Computed values

Within PET-OMat-S (machine-learned potential), CdZn3Se2Te2 in R3m, no. 160 is found to have a cell volume (hexagonal axes, 24 atoms) of 674.5 Å³. Within MACE-MPA-0 (machine-learned potential), KNaSrCaBr6 in R3, no. 146 is found to have a cell volume (hexagonal axes) of 1086 Å³, a number of formula units Z of 3 and a volume per atom of 36.19 Å³. TiZrSi2O8 in I-4, no. 82 was studied in r2SCAN meta-GGA, where its cell volume equals 224.6 Å³ and its number of formula units Z equals 2. Within rVV10, In2Al2SSe3 in Cm, no. 8 is found to have a cell volume of 433.8 Å³ and a number of atoms in the cell of 16. Within r²SCAN+U, RbTiF5 in Imma is found to have a cell volume (28 atoms) of 461.4 Å³ and a volume per atom of 16.48 Å³. Nb3Mo5 in Cmmm, no. 65 was studied in DFT-LDA, where its cell volume (16 atoms) equals 253.7 Å³. Within r²SCAN+rVV10, Ga2TeF4 in Pc, no. 7 is found to have a cell volume of 1147 Å³, a number of formula units Z of 10 and a volume per atom of 16.38 Å³. Within PET-OMat-S (machine-learned potential), B6P2AsSb3 in P3m1, no. 156 is found to have a cell volume of 185.0 Å³ and a number of formula units Z of 1. ZrSn2O6 in P-31m, no. 162 was studied in DFT-LDA, where its cell volume equals 108.1 Å³ and its number of formula units Z equals 1. Li4TeSeO8 in Amm2, no. 38 was studied in SevenNet-0 (machine-learned potential), where its cell volume (28 atoms) equals 335.5 Å³. NbW3 in P2/m, no. 10 was studied in DFT (PBEsol), where its cell volume equals 64.25 Å³ and its number of atoms in the cell equals 4. Within GFN1-xTB (tight binding), InGaAl3P2As3 in Cm is found to have a cell volume of 450.7 Å³, a number of atoms in the cell of 20 and a volume per atom of 22.54 Å³.